Simulation summary

crystal  symmetry  functional  remark  total magnetic moment [μB/formula unit]
tetragonal ZnMn₄N₅  No. 87  r²SCAN  -  0.00
monoclinic RuIrCo₂  No. 12  r²SCAN  another spin order may be lower  5.37
Zn3SnSe5  P21  r2SCAN+rVV10  -  0.00
Ba2(AsO4)F  C2/m  r2SCAN+rVV10  -  0.00
tetragonal La₃Sn  No. 139  r²SCAN  -  0.00
hexagonal GdZnTl  No. 194  DFT-LDA  -  7.23
Sr3InP3  Pnma  r2SCAN+rVV10  -  0.00
rhombohedral Cs₂RbAu₃P₂  No. 166  r2SCAN+rVV10  -  0.00
monoclinic Ti₂GeSi₃  No. 5  r²SCAN  -  0.00
tetragonal MoCo₃  No. 139  GGA-PBEsol  another spin order may be lower  1.65
cubic Li₂CaC  No. 225  r2SCAN+rVV10  -  0.00
monoclinic AgVI₄  No. 12  r2SCAN+U+rVV10  -  2.00
orthorhombic Ba₃CaTb₈Pd₄O₂₀  No. 43  r²SCAN  4f moments left out  0.00
cubic Ni₂SnO₄  No. 227  LMBJ  not the ground state  4.00
tetragonal K₃CdGa₈  No. 119  r²SCAN  -  0.00
orthorhombic Pd₂PtH₂  No. 71  r²SCAN  -  0.00
orthorhombic Sc₃Hf₂Sb₃  No. 63  r²SCAN  -  0.00
triclinic C₂H₁₁P₂O₂N  No. 1  r2SCAN+D4  -  0.00
cubic VFeCoAl  No. 216  TASK  doubtful; other calculations of this phase find no net moment  1.09
Pr3PtP2  Cmcm  r²SCAN  4f moments left out  0.00
tetragonal Mn₂CoPt₂Ni  No. 99  HSE  not the ground state; doubtful: the cell isn't fully relaxed  12.96
Heusler MnPd₂Ge  No. 225  r²SCAN  -  4.33
YCuSe2  P3m1  r2SCAN+rVV10  -  0.00
Ta2PtSn3  Pmma  r²SCAN  the magnetic order is undecided  0.10